Calculated properties

[r²SCAN] MgGa2SiN4 in I-42m, neutral Mg vacancy, Mg-rich: energy of formation = 6.57 eV
[r²SCAN] Nb5Ni4P4 in I4/m, (100) surface, ending in P over Nb: mean in-plane tensile surface stress = 3.0 N/m
[r2SCAN+rVV10] SbICl₆ in P1̄, triclinic: average QTAIM charge of Sb = 2.30 e, average QTAIM charge of I = 0.46 e, average QTAIM charge of Cl = -0.46 e
[r²SCAN] Ba₂BiInO₆ in Fm3̄m, cubic: shortest Bi–O distance = 2.09 Å, shortest In–O distance = 2.14 Å, shortest Ba–O distance = 2.99 Å
[G0W0+BSE] 1T-hafnium disulfide, biaxially strained by +0.75% in the (0001) plane: lowest direct exciton binding energy = 0.280 eV, first bright exciton energy EX = 2.780 eV, refractive index at λ = 589 nm from the Bethe–Salpeter equation = 3.162 [measured: unstrained HfS2 (P-3m1): refractive index 2.49]
[HSE06] calcium metagermanate in P1̄, triclinic, O vacancy (V_O), Wyckoff position 2i (0.36, 0.88, 0.62) (remark: further charges may be stable): (2+/0) thermodynamic transition level above the valence band edge = 2.30 eV, (2+/0) thermodynamic transition level below the conduction band edge = 2.93 eV
[r²SCAN] diamond cubic silicon, As-P pair (As_Si–P_Si): (2+/+) thermodynamic transition level above the valence band edge = 0.17 eV, (+/0) thermodynamic transition level above the valence band edge = 0.50 eV
[HSE06] Ti3Ni7P4 in C2/m: computed bandgap energy = 0.00 eV
[r2SCAN+rVV10 shifted to the HSE06 gap] C₁₃H₁₆N₂O₃Pd in P1̄, triclinic: static index of refraction (electronic only) = 1.79, high-frequency dielectric constant = 3.22, n at 589 nm = 1.84, optical birefringence (λ → ∞) = 0.342, double refraction for 589 nm light = 0.385, Abbe number = 24
[r²SCAN] La₂Pd₃Ga₉ in C2/c, monoclinic: 5d-projected local density of states at the Fermi level per eV per lanthanum atom = 0.48, 4f-projected local density of states at the Fermi level per eV per lanthanum atom = 0.14, 4d-projected local density of states at the Fermi level per eV per palladium atom = 0.27, 4s-projected local density of states at the Fermi level per eV per gallium atom = 0.12, 4p-projected local density of states at the Fermi level per eV per gallium atom = 0.20
[r²SCAN] SrZn₅Ga₇ in Imm2, orthorhombic: free-carrier plasma frequency = 6.30 eV, Fermi-surface rms average of vF = 9.41 ×10⁵ m/s, resistivity–mean free path product (ρλ) = 12.5 ×10⁻¹⁶ Ω m², ωp,min = 6.08 eV, largest principal plasma frequency = 6.50 eV, product of bulk resistivity and mean free path (ρ0λ) along the optimal axis = 11.6 ×10⁻¹⁶ Ω m²
[BLYP] Mg₄RhAu₂Ag in R3̄m, rhombohedral (remark: doubtful: it includes the strain energy of another functional's geometry): E_form = -0.57 eV atom⁻¹
[vdW-DF] MnPtCu₂ in P4/mmm, tetragonal: D(E) averaged from about 0.2 eV below to about 0.2 eV above EF = 0.343 states/eV per atom, average electron speed at the Fermi level = 5.067 10⁵ m/s, electron spin polarization in an energy window around EF = -38.70 %, highest spin magnetic moment among all atomic sites = 3.987 μ_B
[r2SCAN+rVV10] C₂₄H₂₆N₂O₂Si₂ in P1̄, triclinic: E_form = -0.06 eV atom⁻¹
[r²SCAN] ZnAlSbTe in R3m: computed minimum vertical gap between the valence and conduction bands = 1.62 eV
[SCAN+rVV10] InAl₂P₂As in Imm2, orthorhombic: computed bandgap energy = 1.47 eV
[r²SCAN] ZrCuAl in P6̄2m, hexagonal: lightness in the CIE L*a*b* color space = 79, a* coordinate in CIELAB color space = -1, CIELAB b* = 1, chroma C* = 1
[HSE06] chalcopyrite cadmium tin phosphide in I4̄2d, tetragonal: computed bandgap energy = 1.21 eV [measured: band gap 1.17 eV (chalcopyrite, direct, lowest interband transition A)]
[r2SCAN+rVV10] Nb₂PtTe₆ in C2/m, monoclinic: stiffness coefficient c46 = -7.1 GPa
[HSE06 + spin-orbit coupling] half-Heusler ScPdSb in F4̄3m, cubic, holes: peak relaxation-time-normalized power factor at 300 K = 5.4 ×10¹⁰ W/(m K² s), peak relaxation-time-normalized power factor at 600 K = 18 ×10¹⁰ W/(m K² s), peak relaxation-time-normalized power factor at 900 K = 36 ×10¹⁰ W/(m K² s)
[r2SCAN+U] MnPtSnO6 in P42nm: average QTAIM charge of Mn = 2.06 e, average QTAIM charge of Pt = 1.73 e, average QTAIM charge of Sn = 2.63 e, average QTAIM charge of O = -1.07 e
[r2SCAN+rVV10] Mg₅In₄Ga₂O₈(PO₄)₄ in C2/m, monoclinic: mass per unit volume = 4.83 g/cm3, signed distance to the hull of all other phases (positive above) = 40 meV atom⁻¹, E_coh per atom = 5.27 eV atom⁻¹
[GLLB-SC] C₆H₁₄S₅ in C2, monoclinic, 3 GPa: me* = 1.19 m₀
[r²SCAN] KSb₂O₄H₂Te₂ in R3̄, rhombohedral: r2SCAN band gap without spin-orbit coupling = 0.70 eV